orthorhombic ordered AgSn$_{0.5}$Ge$_{0.5}$S$_{2}$ (Pmn2$_{1}$) | r2SCAN + SOC | bandgap (r2SCAN, SOC included): 1.74 eV
tetragonal GaHf$_{4}$Ge (I422) | DFT-r2SCAN | absorptive part of the interband relative permittivity at 0.5 eV: 56 | absorptive part of the interband relative permittivity at 0.75 eV: 28 | absorptive part of the interband relative permittivity at 1 eV: 22 | absorptive part of the interband relative permittivity at 1.25 eV: 21 | absorptive part of the interband relative permittivity at 1.5 eV: 16 | absorptive part of the interband relative permittivity at 2 eV: 13